Within GGA-PBEsol, orthorhombic PbMgPAs (I212121, No. 24) is found to have a volume of the unit cell (Z = 4) of 440.5 Å³ and a volume per atom of 27.53 Å³.
cubic RhFeMnGe (F-43m, No. 216) was studied in GGA-PBEsol, where its volume of the unit cell (16 atoms) equals 196.9 Å³.
Within GGA-PBEsol, tetragonal GaNiPd2 (P4/mmm, No. 123) is found to have a volume of the unit cell (4 atoms) of 53.20 Å³.
Within r²SCAN, rhombohedral ReCaF6 (R-3, No. 148) is found to have a volume of the unit cell (hexagonal axes) of 395.3 Å³ and a number of formula units Z of 3.
Within PET-MAD-S 1.6 (machine-learned potential), tetragonal In2Ag (I4/mmm, No. 139) is found to have a volume of the unit cell (6 atoms) of 132.4 Å³.
Within r²SCAN, orthorhombic Ru3WZr2Si3 (Amm2, No. 38) is found to have a volume of the unit cell of 273.3 Å³ and a number of formula units Z of 2.
zinc silicate-V (Imma, No. 74) was studied in GGA-PBEsol, where its volume of the unit cell equals 556.7 Å³ and its number of atoms in the cell equals 56.
tetragonal SnGeO4 (P-421m, No. 113) was studied in MACE-MPA-0+D3(BJ) (machine-learned potential), where its volume of the unit cell (12 atoms) equals 131.1 Å³.
orthorhombic lanthanum lutetium oxide (LaLuO3) (Pmn21, No. 31) was studied in r²SCAN, where its volume of the unit cell equals 278.7 Å³, its number of formula units Z equals 4 and its volume per atom equals 13.94 Å³.
rhombohedral tristrontium aluminate (Sr3Al2O6) (R3c, No. 161) was studied in r²SCAN, where its volume of the unit cell (hexagonal axes, Z = 18) equals 3031 Å³ and its volume per atom equals 15.31 Å³.
Within DFT-LDA, tetragonal Co2SrP2 (I4/mmm, No. 139) is found to have a volume of the unit cell of 153.6 Å³ and a number of atoms in the cell of 10.
Within GGA-PBEsol, orthorhombic Tl2NbF4 (Fmmm, No. 69) is found to have a volume of the unit cell (Z = 4) of 672.3 Å³.